r2SCAN run on CrPd₁₂Sb₃ [P4/mmm, No. 123] finished: largest local spin moment inside an integration sphere = 3.59 Bohr magnetons
r2SCAN run on LaCo₂Zn [R-3m, No. 166] finished: largest local spin moment inside an integration sphere = 1.69 Bohr magnetons
r2SCAN+U run on Bi₅CoFe₄O₁₅ [P1, No. 1] finished: largest local spin moment inside an integration sphere = 3.76 Bohr magnetons
r2SCAN+U run on Ba₂Ni(BO₃)₂ [R-3m, No. 166] finished: largest local spin moment inside an integration sphere = 1.75 Bohr magnetons
r2SCAN run on Ti₆MoRu [I4/mmm, No. 139] finished: largest local spin moment inside an integration sphere = 0.83 Bohr magnetons
r2SCAN+U run on SrAg2PuF8 [Pmmm] finished: largest local spin moment inside an integration sphere = 3.56 Bohr magnetons
r2SCAN run on Tc₂SbO₆ [C2/c, No. 15] finished: largest local spin moment inside an integration sphere = 0.79 Bohr magnetons, energy by which the best altermagnetic configuration is favored over the best non-altermagnetic one = -16 meV per magnetic atom
r2SCAN run on Ce₃Ru₄Al₁₂ [P6₃/mmc, No. 194] finished: largest local spin moment inside an integration sphere = 0.63 Bohr magnetons, energy by which the best altermagnetic configuration is favored over the best non-altermagnetic one = -16 meV per magnetic atom